Simulation summary

AuAg2Zn in I-4m2 (at the lattice parameters of AuCu2Zn) was studied in PBEsol, where its resistivity from phonons at 300 K (in the basal plane) equals 3.081 μΩ cm, its resistivity from phonons at 300 K (along c) equals 2.650 μΩ cm, its electron-phonon coupling constant λ equals 0.206 and its electrons' mean free path at 300 K equals 28.77 nm. TiVW6 in P4/mmm was studied in r2SCAN, where its resistivity from phonons at 300 K (in the basal plane) equals 5.366 μΩ cm, its resistivity from phonons at 300 K (along c) equals 5.341 μΩ cm, its electron-phonon coupling constant λ equals 0.210 and its electrons' mean free path at 300 K equals 17.50 nm. ordered Mo0.125W0.875 in P4/mmm was studied in PBEsol, where its resistivity from phonons at 300 K (in the basal plane) equals 5.745 μΩ cm, its resistivity from phonons at 300 K (along c) equals 5.761 μΩ cm, its electron-phonon coupling constant λ equals 0.300 and its electrons' mean free path at 300 K equals 15.92 nm. Pd2CuZn5 in I4/mmm was studied in r2SCAN, where its resistivity from phonons at 300 K (in the basal plane) equals 8.142 μΩ cm, its resistivity from phonons at 300 K (along c) equals 7.801 μΩ cm, its electron-phonon coupling constant λ equals 0.407 and its electrons' mean free path at 300 K equals 11.14 nm. Ti3MoRu2 in P4/mmm was studied in r2SCAN, where its resistivity from phonons at 300 K (in the basal plane) equals 12.63 μΩ cm, its resistivity from phonons at 300 K (along c) equals 17.91 μΩ cm, its electron-phonon coupling constant λ equals 0.427 and its electrons' mean free path at 300 K equals 8.241 nm. LaIr2Al2 in I4/mmm (at the lattice parameters of LaIr2Ga2) was studied in PBEsol, where its resistivity from phonons at 300 K (in the basal plane) equals 26.61 μΩ cm, its resistivity from phonons at 300 K (along c) equals 11.06 μΩ cm, its electron-phonon coupling constant λ equals 0.308 and its electrons' mean free path at 300 K equals 8.268 nm. Within r2SCAN, PtAu2Zn in P4mm (at the lattice parameters of NiAu2Zn) is found to have a resistivity from phonons at 300 K (in the basal plane) of 4.584 μΩ cm, a resistivity from phonons at 300 K (along c) of 4.069 μΩ cm, an electron-phonon coupling constant λ of 0.206 and an electrons' mean free path at 300 K of 26.35 nm. SrPdGe3 in I4mm was studied in PBEsol, where its resistivity from phonons at 300 K (in the basal plane) equals 15.97 μΩ cm, its resistivity from phonons at 300 K (along c) equals 29.04 μΩ cm, its electron-phonon coupling constant λ equals 0.446 and its electrons' mean free path at 300 K equals 8.511 nm. Within PBEsol, TaHfMoRh in P4mm (at the lattice parameters of TaNbMoRh) is found to have a resistivity from phonons at 300 K (in the basal plane) of 13.73 μΩ cm, a resistivity from phonons at 300 K (along c) of 24.50 μΩ cm, an electron-phonon coupling constant λ of 0.209 and an electrons' mean free path at 300 K of 14.80 nm. Within r2SCAN, Sc4Zr in I4/m is found to have a resistivity from phonons at 300 K (in the basal plane) of 119.6 μΩ cm, a resistivity from phonons at 300 K (along c) of 84.78 μΩ cm, an electron-phonon coupling constant λ of 0.552 and an electrons' mean free path at 300 K of 1.974 nm. Within r2SCAN, Ti3RhAl3Sn2 in P-62m (remark: doubtful) is found to have a resistivity from phonons at 300 K (in the basal plane) of 259.6 μΩ cm, a resistivity from phonons at 300 K (along c) of 514.9 μΩ cm, an electron-phonon coupling constant λ of 3.124 and an electrons' mean free path at 300 K of 0.793 nm. Within PBEsol, CaRuSn in P4/nmm (remark: doubtful) is found to have a resistivity from phonons at 300 K (in the basal plane) of 40.77 μΩ cm, a resistivity from phonons at 300 K (along c) of 131.1 μΩ cm, an electron-phonon coupling constant λ of 0.219 and an electrons' mean free path at 300 K of 8.857 nm. Within PBEsol, Ti7TaC4 in R3m (remark: doubtful) is found to have a resistivity from phonons at 300 K (in the basal plane) of 58.98 μΩ cm, a resistivity from phonons at 300 K (along c) of 67.41 μΩ cm, an electron-phonon coupling constant λ of 0.483 and an electrons' mean free path at 300 K of 6.665 nm. Within r2SCAN, TiNb2Ta2N5 in P3m1 is found to have a resistivity from phonons at 300 K (in the basal plane) of 34.01 μΩ cm, a resistivity from phonons at 300 K (along c) of 199.0 μΩ cm, an electron-phonon coupling constant λ of 0.431 and an electrons' mean free path at 300 K of 11.71 nm. NbPdAl in P63/mmc was studied in PBEsol, where its resistivity from phonons at 300 K (in the basal plane) equals 69.21 μΩ cm, its resistivity from phonons at 300 K (along c) equals 17.58 μΩ cm, its electron-phonon coupling constant λ equals 0.716 and its electrons' mean free path at 300 K equals 2.812 nm. ZrNbMoN3 in P-3m1 was studied in r2SCAN, where its resistivity from phonons at 300 K (in the basal plane) equals 55.90 μΩ cm, its resistivity from phonons at 300 K (along c) equals 155.5 μΩ cm, its electron-phonon coupling constant λ equals 0.890 and its electrons' mean free path at 300 K equals 2.402 nm.